Computed values

When CrF6Mg (space group R-3, #148) is calculated with GW (G₀W₀@r2SCAN), the separation of the spin-resolved valence band edges Ev↑ and Ev↓ is 2.39 eV, the separation of the spin-resolved conduction band edges Ec↑ and Ec↓ is 1.36 eV, the Z(VBM) is 0.70 and the quasiparticle weight at the conduction band minimum is 0.69.